delafossite LuAgO2, temperature: 300, grain: 50, mass of: Lu, mass: 27.0
functional: Boltzmann equation in r²SCAN, with Lu's mass set to 27
mean LTC at 300 K and 50 nm grain size from BTE calculations with the r2SCAN meta-GGA after changing one element's atomic mass: 12.78 W/(m·K)